Computed values

With r2SCAN meta-GGA, we obtain for monoclinic Ca4VO5 in C2/m a cell volume (20 atoms) of 256.8 Å³.
Calculations on tetragonal LiSr4CuO4(CO3)2 in I-42m with r2SCAN+rVV10 yield a conventional cell volume of 438.5 Å³ and a number of atoms in the cell of 36.
With r2SCAN meta-GGA, we obtain for orthorhombic SnPbZr2O6 in Pmm2 a cell volume of 145.3 Å³ and a number of atoms in the cell of 10.
With DFT (PBEsol), we obtain for bcc K a cell volume of 141.5 Å³ and a number of atoms in the cell of 2.